Simulation summary

| Crystal | Symmetry | Case | Method | Remark | Result |
|---|---|---|---|---|---|
| titanium tin oxide (TiSn$_7$O$_{16}$) | Immm | - | DFT (r2SCAN) | - | volume 11.9 Å³/atom |
| indium gold zirconium telluride (InAuZrTe$_3$) | Cmcm | (0 1 0)-oriented surface, film 7.5 angstroms in thickness | DFT (r2SCAN) | - | surface energy 0.10 J/m2 |
| LiPN$_2$ | I$\bar{4}$2d | temperature: 300, mass of: Li, mass: 63.5 | Boltzmann equation in r²SCAN, with Li's mass set to 63.5 | - | share of the lattice thermal conductivity that is tunnelling between modes at 300 K by the Boltzmann equation in r2SCAN, with one element's mass changed 2.11 %; share of the heat-carrying phonons' scattering that is by four-phonon collisions at 300 K by the Boltzmann equation in r2SCAN, with one element's mass changed 6.2 %; free path beyond which half of the heat is carried at 300 K by the Boltzmann equation in r2SCAN, with one element's mass changed 92.8 nm; lattice thermal conductivity along a at 300 K by the Boltzmann equation in r2SCAN, with one element's mass changed 15.95 W/(m K); lattice thermal conductivity along b at 300 K by the Boltzmann equation in r2SCAN, with one element's mass changed 15.95 W/(m K); lattice thermal conductivity along c at 300 K by the Boltzmann equation in r2SCAN, with one element's mass changed 15.51 W/(m K) |
| LiRuIn$_2$ intermetallic | Fm$\bar{3}$m | (1 1 0)-oriented surface, LiRuIn$_2$-terminated, with LiRuIn$_2$ beneath | DFT (r2SCAN) | - | tensile surface stress averaged over directions 1.4 N/m |
| Pb$_2$Si$_2$O$_7$ | C2 | - | G₀W₀@r²SCAN (with r²SCAN's spin-orbit coupling added) | - | calculated least direct gap by G0W0 with spin-orbit coupling 3.43 eV; calculated excess of the least direct gap over the band gap by G0W0 with spin-orbit coupling 0.64 eV |
| Sr12P6O | R-3 | - | r²SCAN+rVV10 | - | nearest neighbours (Sr–O) 2.67 Å; nearest neighbours (Sr–P) 2.98 Å |
| Nd$_2$AlO$_3$N | I4mm | - | DFT (r2SCAN) | signs depend on the cell's orientation | piezoelectric stress coefficient (e15) 0.64 C/m²; piezoelectric stress coefficient (e31) -0.17 C/m²; piezoelectric stress coefficient (e33) 1.93 C/m² |
| BaPdAl intermetallic | P4/nmm | - | r²SCAN+rVV10 | - | shear modulus 11.1 GPa; Young's modulus 27.8 GPa; Poisson ratio 0.25; density 5.49 g/cm³; hydrostatic bulk modulus 12.8 GPa; universal anisotropy index 2.7 |